Task: estimate the DFT-r2SCAN result for orthorhombic Na₂AgRuF₈ (Cmmm).
Answer: formation energy -2.22 eV atom⁻¹

Task: estimate the r2SCAN+rVV10 result for orthorhombic Rb₂PdCl₃F (Amm2).
Answer: formation energy -1.85 eV atom⁻¹

Q: What does r2SCAN+rVV10 give for monoclinic C₁₅H₁₄ClN₅O₄ (C2/c)?
A: The formation energy is -0.07 eV atom⁻¹.

Task: estimate the DFT-HSE06 result for monoclinic InSn₂ (C2/m) (remark: doubtful: it includes the strain energy of another functional's geometry).
Answer: formation energy 0.12 eV atom⁻¹